Calculations on BaSr3In8Ge15 (space group R3) with r2SCAN yield a conventional cell volume (hexagonal axes, 162 atoms) of 4330 Å³.
With MACE-MPA-0 (machine-learned potential), we obtain for HfTiN (space group Pmn21) a volume of the conventional unit cell of 83.66 Å³ and a number of formula units Z of 2.
Calculations on NbSi5TaW2 (space group Cm) with PBEsol yield a volume of the conventional unit cell of 264.2 Å³, a number of formula units Z of 2 and a volume per atom of 14.68 Å³.
With HSE06, we obtain for Cs2HfPbSe4 (space group P2/m) a cell volume V of 257.9 Å³ and a number of formula units Z of 1.
Calculations on Ag2SiSn (space group P4/mmm) with r²SCAN+SOC yield a unit cell volume of 76.50 Å³, a number of formula units Z of 1 and a volume per atom of 19.13 Å³.
With revPBE, we obtain for CaO3Pt (space group Cmcm) a conventional cell volume (Z = 4) of 241.2 Å³.
Calculations on BiCu2In2Sb (space group P-4m2) with PET-OMat-S (machine-learned potential) yield a unit-cell volume of 142.0 Å³ and a number of formula units Z of 1.
With r2SCAN, we obtain for MgO2Zn (space group Pmmn) a volume of the unit cell of 76.10 Å³ and a number of formula units Z of 2.
With r²SCAN+rVV10, we obtain for HfZrAsBr2 (space group P3m1) a unit-cell volume of 121.3 Å³ and a number of atoms in the cell of 5.
With r2SCAN, we obtain for RhInGe (space group P-62m) a volume of the conventional unit cell of 155.2 Å³, a number of formula units Z of 3 and a volume per atom of 17.25 Å³.
Calculations on Au2S3Si (space group Cc) with PBEsol yield a unit-cell volume (24 atoms) of 499.7 Å³.
With PBEsol, we obtain for cubic calcium titanate a unit-cell volume of 56.75 Å³ and a number of formula units Z of 1.
Calculations on O4TaTi (space group Cmmm) with r²SCAN+rVV10 yield a volume of the unit cell (Z = 2) of 133.7 Å³.
With r²SCAN0, we obtain for InLa4S9Sb (space group P41212) a volume of the conventional unit cell (120 atoms) of 3034 Å³ and a volume per atom of 25.28 Å³.
Calculations on CuCo5 (space group P-62m) with HSE06 yield a cell volume of 69.38 Å³ and a number of atoms in the cell of 6.
With PBEsol, we obtain for Hf2O8TiZr (space group Pm) a volume of the conventional unit cell of 235.0 Å³ and a number of formula units Z of 1.
Calculations on Cd2Hf2Pt3 (space group Cm) with HSE06 yield a unit cell volume of 267.2 Å³ and a number of atoms in the cell of 14.
With r²SCAN+rVV10, we obtain for Cu2O4SnZn (space group P2/c) a cell volume (Z = 2) of 196.2 Å³.
With HSE06, we obtain for Rb2Sb2Si (space group Ibam) a unit cell volume (20 atoms) of 792.0 Å³ and a volume per atom of 39.60 Å³.
With MACE-MPA-0 (machine-learned potential), we obtain for silver zinc tin sulfide (space group C2) a cell volume V (Z = 2) of 378.3 Å³ and a volume per atom of 23.65 Å³.
With r²SCAN+rVV10, we obtain for In15Se14 (space group R-3) a unit-cell volume (hexagonal axes) of 2680 Å³ and a number of formula units Z of 3.
With HSE06+D3, we obtain for CS14 (space group R-3m) a unit cell volume (hexagonal axes, Z = 3) of 1255 Å³.
With r2SCAN, we obtain for NaRhS2 (space group P-3m1) a conventional cell volume (Z = 1) of 70.97 Å³ and a volume per atom of 17.74 Å³.
With r²SCAN+D3(BJ), we obtain for SSb2Se2 (space group C2/m) a cell volume (Z = 2) of 261.0 Å³.
With r2SCAN, we obtain for rock-salt hafnium nitride a cell volume (8 atoms) of 92.96 Å³.
Calculations on magnesium selenide (space group R3m) with PET-OMAD-S (machine-learned potential) yield a unit cell volume (hexagonal axes, Z = 9) of 470.8 Å³ and a volume per atom of 26.15 Å³.
Calculations on Al2Te5 (space group I4/m) with HSE06 yield a unit cell volume (Z = 2) of 457.4 Å³ and a volume per atom of 32.67 Å³.
With r²SCAN0, we obtain for Ag2Al2S3Te (space group C2) a unit cell volume (16 atoms) of 372.3 Å³.
Calculations on Li2NbO6Ta (space group R3) with MACE-MPA-0 (machine-learned potential) yield a conventional cell volume (hexagonal axes) of 329.3 Å³, a number of atoms in the cell of 30 and a volume per atom of 10.98 Å³.
Calculations on GaInSb2 (space group P4/mmm) with r2SCAN yield a cell volume of 104.4 Å³ and a number of formula units Z of 1.
Calculations on Sr2Al3InS8 (space group Pm) with PET-OMat-S+D3(BJ) (machine-learned potential) yield a unit cell volume of 329.1 Å³ and a number of atoms in the cell of 14.
With r²SCAN+U+rVV10, we obtain for Cl2Mn2O (space group I4/mmm) a volume of the unit cell of 185.2 Å³ and a number of formula units Z of 2.